r²SCAN shifted to the HSE06 gap predicts that Ag$_2$GeTeO$_6$ (space group #163) has a theoretical onset above band gap of 0.81 eV, an onset of direct absorption at 10 per μm of 4.11 eV, a direct absorption at 589 nm of 0.35 per μm and an efficiency of an ideal solar cell 0.5 μm thick by direct absorption of 12.9 %.